Compound & Symmetry & Functional & Unit cell volume (16 atoms) [Å³] & Volume per atom [Å³] \\
\hline
Ca-Mg-Zn-Cu compound CaMg₅ZnCu & Imm2, no. 44 & HSE06 & 361.1 & 22.57 \\